With r2SCAN+D3(BJ), we obtain for HfZr4SSe9 [Cm] a unit cell volume (30 atoms) of 755.3 Å³ and a volume per atom of 25.18 Å³.
Calculations on tetragonal double perovskite GaO6SbSr2 with r2SCAN+rVV10 yield a unit cell volume of 241.8 Å³ and a number of atoms in the cell of 20.
Calculations on Ag6BiPd3Sn2 [P3m1] with hybrid DFT (HSE06) yield a unit cell volume (Z = 1) of 223.0 Å³.
With DFT (r2SCAN), we obtain for AlIn2Zr [I4/mmm] a unit cell volume (8 atoms) of 165.1 Å³.
With DFT (r2SCAN), we obtain for Ce2N3Zr [P-3m1] a unit cell volume (6 atoms) of 87.36 Å³.
With GFN1-xTB (tight binding), we obtain for MoSe4Zr [Pmmn] (remark: doubtful: it relaxed to a cell whose proportions differ from the given one's by over 8%) a unit cell volume of 263.0 Å³ and a number of atoms in the cell of 12.
With PET-OMat-S (machine-learned potential), we obtain for AlTa5 [P2/m] a unit cell volume of 107.2 Å³ and a number of formula units Z of 1.
With LAK, we obtain for MoN6Ta5 [Imm2] a unit cell volume of 278.0 Å³ and a number of formula units Z of 2.
With DFT (r2SCAN), we obtain for BaO4SrZr [Cmcm] a unit cell volume of 454.8 Å³ and a number of formula units Z of 4.
With MACE-MPA-0 (machine-learned potential), we obtain for O2Sn [C2221] a unit cell volume (24 atoms) of 559.4 Å³.
With DFT (PBEsol), we obtain for Ag2BaS2SeSnTe [P1] a unit cell volume of 215.3 Å³ and a number of atoms in the cell of 8.
Calculations on Cd2SSe [R-3m] with r2SCAN+rVV10 yield a unit cell volume (hexagonal axes, 12 atoms) of 255.4 Å³ and a volume per atom of 21.28 Å³.
With DFT (r2SCAN), we obtain for Ga2PoSe4 [I4/m] a unit cell volume of 386.1 Å³ and a number of atoms in the cell of 14.
Calculations on Br6Li2SbTl [R-3] with optB88-vdW yield a unit cell volume (hexagonal axes) of 988.9 Å³, a number of formula units Z of 3 and a volume per atom of 32.96 Å³.
Calculations on As2BaGa2O7 [Pnma] with DFT (r2SCAN) yield a unit cell volume (Z = 4) of 809.3 Å³.
Calculations on CaAgZnSi2 [I-4m2] with HISS yield a unit cell volume (10 atoms) of 185.5 Å³.